Calculated properties

| Crystal | Symmetry | Functional | non-dissociative N<sub>2</sub> adsorption energy with the RPBE functional [eV] |
|---|---|---|---|
| Co<sub>2</sub>KP<sub>2</sub>(001) | I4/mmm, no. 139 | RPBE | -0.14 |